## tetragonal Ag3SbS4 [I-42m]
HSE06 results
net magnetic moment per formula unit: 0.00 μB

## orthorhombic Co2O3 [Fddd]
r2SCAN results
magnetic moment: 0.00 μB per formula unit